Calculations on the tungsten aluminum oxide WAlO4 (P2_1/c) with vdW-DF2 (remark: doubtful: it includes the strain energy of another functional's geometry) yield an energy difference ΔE with respect to the C2/m ordered configuration of 114.5 meV per atom.